LAK run on L12 HfRh3 finished: unit cell volume = 62.86 Å³, number of atoms in the cell = 4, volume per atom = 15.72 Å³
LDA run on antiperovskite Cr3PtN (remark: not the ground state; doubtful) finished: volume of the conventional unit cell = 53.62 Å³, number of atoms in the cell = 5